PBEsol run on rhombohedral NaLiSe in R3̄m, No. 166 finished: conventional cell volume (hexagonal axes, 18 atoms) = 365.5 Å³, volume per atom = 20.30 Å³
r2SCAN run on Ca4PtAu2 in R-3m finished: conventional cell volume (hexagonal axes) = 541.4 Å³, number of formula units Z = 3, volume per atom = 25.78 Å³
PBEsol run on orthorhombic MgCdZnS₃ in Imm2, No. 44 finished: conventional cell volume = 264.7 Å³, number of formula units Z = 2
r2SCAN+U run on tetragonal Ba₂CoGe₂O₇ in P4̄2₁m, No. 113 finished: conventional cell volume = 392.4 Å³, number of atoms in the cell = 24
r2SCAN run on Ba4Pd3Ag in Pmm2 finished: conventional cell volume (Z = 1) = 255.8 Å³, volume per atom = 31.97 Å³
PBE run on wurtzite InN finished: conventional cell volume = 64.49 Å³, number of formula units Z = 2, volume per atom = 16.12 Å³
r2SCAN run on trigonal Ir₂Zn₃Sn₅ in P3, No. 143 finished: conventional cell volume = 1519 Å³, number of formula units Z = 7
r2SCANh run on Dy2O2S in P-3m1 finished: conventional cell volume (Z = 1) = 81.40 Å³
r2SCAN run on ZrGeO4 in Cmmm finished: conventional cell volume (Z = 2) = 133.4 Å³
r2SCAN run on cubic CuMg₃₁O₃₂ in Pm3̄m, No. 221 finished: conventional cell volume (64 atoms) = 595.2 Å³, volume per atom = 9.300 Å³
r2SCAN run on trigonal VMo₂Si₃C₆ in P3m1, No. 156 finished: conventional cell volume = 136.3 Å³, number of atoms in the cell = 12
PET-OMAD-S (machine-learned potential) run on Hf2Sn2SeS in P4mm finished: conventional cell volume = 122.6 Å³, number of formula units Z = 1, volume per atom = 20.43 Å³
r2SCAN run on CaZnSn2 in P4/nmm finished: conventional cell volume (Z = 2) = 195.1 Å³
r2SCAN+rVV10 run on trigonal YBiAl₃Se₅ in P3̄1m, No. 162 finished: conventional cell volume (Z = 2) = 555.8 Å³
PBEsol run on tetragonal LiCu₂Sb₂ in I4/mmm, No. 139 finished: conventional cell volume (10 atoms) = 204.7 Å³
r2SCAN run on trigonal Na₇CN₂ in P3̄m1, No. 164 finished: conventional cell volume = 556.4 Å³, number of formula units Z = 2
optB88-vdW run on orthorhombic TaW₃ in Cmcm, No. 63 finished: conventional cell volume (16 atoms) = 264.9 Å³
PBEsol run on monoclinic InBiS₂ in P2/c, No. 13 finished: conventional cell volume = 196.9 Å³, number of atoms in the cell = 8
MACE-MPA-0 (machine-learned potential) run on orthorhombic Cd₂InPN₄ in Pmn2₁, No. 31 finished: conventional cell volume (Z = 2) = 223.0 Å³
r2SCAN run on cubic ZrOsTe in F4̄3m, No. 216 finished: conventional cell volume = 253.3 Å³, number of formula units Z = 4
MACE-MPA-0+D3(BJ) (machine-learned potential) run on monoclinic ordered Cs₀.₅K₀.₅IO₃ in Pm, No. 6 finished: conventional cell volume = 193.5 Å³, number of atoms in the cell = 10
r2SCAN run on tetragonal TiIr₂In in P4/mmm, No. 123 finished: conventional cell volume (Z = 1) = 63.65 Å³
r2SCAN run on ZnBr2 in I-42d finished: conventional cell volume (12 atoms) = 364.3 Å³
PBE0 run on triclinic Ba₃PbBi₄O₁₂ in P1, No. 1 finished: conventional cell volume (Z = 1) = 328.4 Å³
PBEsol run on LaY2O4 in Cmcm finished: conventional cell volume (Z = 4) = 404.8 Å³, volume per atom = 14.46 Å³
PBEsol run on orthorhombic Pb₃CdSeTe₃ in Amm2, No. 38 finished: conventional cell volume (Z = 2) = 504.3 Å³, volume per atom = 31.52 Å³
r2SCAN run on Cs2NaAlBr3F3 in Fmm2 finished: conventional cell volume (40 atoms) = 1101 Å³, volume per atom = 27.53 Å³
r2SCAN run on orthorhombic KSbF₄ in Pmmn, No. 59 finished: conventional cell volume (48 atoms) = 847.2 Å³, volume per atom = 17.65 Å³
r2SCAN+rVV10 run on rhombohedral Sn₂S₃ in R3̄, No. 148 finished: conventional cell volume (hexagonal axes) = 749.6 Å³, number of atoms in the cell = 30
N12 run on hexagonal AuRhS₂ in P6₃/mmc, No. 194 finished: conventional cell volume (8 atoms) = 148.3 Å³, volume per atom = 18.54 Å³
r2SCAN run on Y4PdZn2Al in R-3m finished: conventional cell volume (hexagonal axes, Z = 3) = 540.3 Å³
PBE run on trigonal ScAl₄BN₆ in P3m1, No. 156 finished: conventional cell volume = 126.4 Å³, number of formula units Z = 1